Simulation summary

crystal & symmetry & functional & energy offset between the first and second valence bands [eV] \\
\hline
C11H8Br2 & P-1 & r2SCAN+rVV10 & 0.19 \\